Al0.25Ga0.75N/In0.25Ga0.75N, coherently strained to (10−10)-oriented GaN by HSE06 with spin–orbit coupling (remark: this method failed a lab check: barrier for holes) => barrier height for holes going from the first layer to the second layer -0.367 eV
SrHf0.5Ti0.5O3/PbSnO3 on SrHf0.5Ti0.5O3(001) by a dielectric-dependent hybrid with spin–orbit coupling => barrier height for holes going from the first layer to the second layer -0.579 eV, computed energy gap of the first layer 4.728 eV, computed energy gap of the second layer 3.180 eV